Calculated properties

r2SCAN+rVV10 with HSE06 band edges gives the HgCdTe2 (001) [zincblende (100)]/Si (111) heterojunction, fit 3 a valence-band offset (HgCdTe2 minus Si) of 0.149 eV and a conduction-band offset (HgCdTe2 minus Si) of -0.534 eV.
hybrid DFT (HSE06) predicts that the ZnGeP2 (110)/AgAlS2 (110) heterojunction (remark: this method missed its lab check) has a valence-band offset (ZnGeP2 minus AgAlS2) of 0.96 eV and a conduction-band offset (ZnGeP2 minus AgAlS2) of -0.36 eV.
r2SCAN+U predicts that CuNi2(PO4)2 [P-1] has a per-atom electron population of the occupied O(2p) states of 5.1 and a DOS-weighted average of E − E_VBM over occupied O 2p states of -3.26 eV.
DFT (r2SCAN) predicts that an atomically thin sheet of PtPd3Se8 [C2/m, #12] (1 layer) has a CBM depth below vacuum of 4.88 eV.
DFT (r2SCAN) gives the Ru2Al3(0 0 1) surface [I4/mmm, #139] (Al-terminated, with Ru beneath) a workfunction of 3.28 eV.
r2SCAN+rVV10 gives Ag2ZnGeTe4 [I-4] a 16 component of the elastic stiffness tensor in Voigt notation of -0.3 GPa.
r2SCAN+U gives CaIn2CrF6 [Pmmn, #59] a per-atom electron population of the occupied F(2p) states of 5.7 and a DOS-weighted average of E − E_VBM over occupied F 2p states of -5.42 eV.
r2SCAN+rVV10 gives WMo2Te4Se2 [P-6m2, #187] a calculated dE_g^dir/d ln V of -1.20 eV and a bulk modulus under hydrostatic loading of 31.6 GPa.